{"compound": "potassium hexafluoroantimonate (KSbF₆)", "space_group": "Ia-3, No. 206", "system": "F vacancy defect (VF)", "method": "DD-RSH-CAM", "remark": "By its imaginary polar vibration the perfect crystal would distort at 0 K, and these numbers are for the undistorted form", "(+/0) thermodynamic transition level above the valence band edge [eV]": 8.72, "(+/0) thermodynamic transition level below the conduction band edge [eV]": 4.33, "(0/−) thermodynamic transition level above the valence band edge [eV]": 9.66, "(0/−) thermodynamic transition level below the conduction band edge [eV]": 3.40}
{"compound": "MgZn₂Al₂", "space_group": "I4/mmm, No. 139", "method": "DFT (r2SCAN)", "Re(ε) at 633 nm": 2.0, "imaginary part of the dielectric constant at a wavelength of 633 nm": 60}
{"compound": "NaInSe₂", "space_group": "R-3m, No. 166", "method": "r2SCAN with spin–orbit coupling", "intrinsic carrier concentration at 900 K [cm^-3]": 2.8e+16}
{"compound": "P21/c La2Si2O7(011) on P-4m2 AlInP2(100) [zincblende (110)], fit 2", "method": "r2SCAN+rVV10", "work of separation W_sep [J/m2]": 0.886, "shortest nearest-neighbor distance across the interface [Å]": 1.80, "interfacial dipole shift [eV]": -1.17}
{"compound": "Rh₂IrGa₄", "space_group": "Cmmm, No. 65", "method": "DFT (r2SCAN)", "lightness (L*)": 77, "CIE 1976 a* coordinate": -5, "yellowness (b*)": 4, "chroma in the CIE L*a*b* colour space": 6}
{"compound": "Zr2CrIr2CuAl2", "space_group": "P-4m2", "system": "Pt substituting for Ir (site 2 of 2), 1 in 8", "method": "MACE-MPA-0 (machine-learned potential)", "energy of substitution [eV]": -0.28}
{"compound": "Sr2Fe2MnCoSi4", "space_group": "C222", "method": "optPBE-vdW", "calculated band gap [eV]": 0.00}
{"compound": "YPdAl₄Ge₂", "space_group": "R-3m, No. 166", "method": "DFT (r2SCAN)", "Y 4d projected DOS at the Fermi level (states/eV per Y atom)": 0.30, "Pd 4d projected DOS at the Fermi level (states/eV per Pd atom)": 0.068, "Al 3p projected DOS at the Fermi level (states/eV per Al atom)": 0.15, "Ge 4s projected DOS at the Fermi level (states/eV per Ge atom)": 0.008, "Ge 4p projected DOS at the Fermi level (states/eV per Ge atom)": 0.14}